Simulation summary

Calculations on Ba2Rh2Zn3 (C2/m) with r²SCAN yield an elastic constant (C44) of 38.1 GPa, an elastic constant (C55) of 16.6 GPa, an elastic constant (C66) of 20.2 GPa, an elastic constant (C15) of -8.2 GPa, an elastic constant (C25) of 5.5 GPa and an elastic constant (C35) of 12.9 GPa.
With r2SCAN shifted to the HSE06 gap, we obtain for SrRuTaO6 (P312) a refractive index at long wavelengths of 2.15, an electronic permittivity of 4.61, a refractive index at 589 nm of 2.26, a birefringence at long wavelengths of 0.210, a birefringence at 589 nm of 0.272 and a Abbe number of 11.
With r²SCAN, we obtain for BaCu4TiO(PO4)4 (P4212) (at 300 K) a cubic forces at classical thermal displacements percent of harmonic of 14, a four phonon percent of heat carrying phonons scattering of 11 and a tunnelling percent of conductivity of 21.
With r²SCAN, we obtain for CeSi3N5 (P2_12_12_1) an energy above hull of 0.0 meV/atom, a cohesive energy of 6.11 eV/atom and a density of 4.63 g/cm³.
Calculations on Fm-3m Al(110) on Fm-3m Co2FeSi(110) with r2SCAN+rVV10 yield a work of separation of 3.23 J/m², a shortest distance across of 2.43 Å and a contact potential of -0.805 eV.
With r²SCAN, we obtain for YZr9O20 (P1) a magnetisation of 0.034 T.
Calculations on Mn5PdS8 (C2/m) with r²SCAN yield a shear modulus of 22 GPa and a Young's modulus of 61 GPa.
With r2SCAN+U, we obtain for Dy3FeO6 (Cmc2_1) (remark: 4f levels left out) an energy above hull of 15 meV/atom, a density of 8.01 g/cm³ and a net moment without 4f moments of 5 μB per formula unit.
Calculations on Cu2AsCl6 (C2/c) with r2SCAN+U+rVV10 yield a states at the Fermi level per eV per atom of its element (Cu 3d) of 0.92, a states at the Fermi level per eV per atom of its element (As 4s) of 0.004, a states at the Fermi level per eV per atom of its element (As 4p) of 0.024 and a states at the Fermi level per eV per atom of its element (Cl 3p) of 0.21.
Calculations on CdYSn2 (P4/mmm) with PET-MAD-S 1.6 (machine-learned potential) yield a lowest optical phonon at the zone centre (negative if imaginary) of 68.19 cm⁻¹.
Calculations on CdI2-type tin diselenide (+1.12% shear strain between [11-20] and [0001]) with LDA yield a lowest optical phonon at the zone centre (negative if imaginary) of 126.6 cm⁻¹.
With r²SCAN, we obtain for beta-MoB2 (R-3m) (at 600 K) a median free path (heat carriers) of 100 nm, a median speed (heat carriers) of 5.0 km/s and a median lifetime (heat carriers) of 19 ps.
With HSEsol, we obtain for the RhNi3(111) surface (Pm-3m) (4.1 Å film) a work function of 4.8 eV.
Calculations on YCu4Al (F-43m) with r²SCAN yield a volume of 15 Å³/atom.
With r²SCAN, we obtain for Lu2FeB6 (Pbam) an elastic constant (C44) of 187 GPa, an elastic constant (C55) of 189 GPa and an elastic constant (C66) of 237 GPa.
With LAK, we obtain for Ga2AlNSb2 (P3m1) a volume of 24 Å³/atom.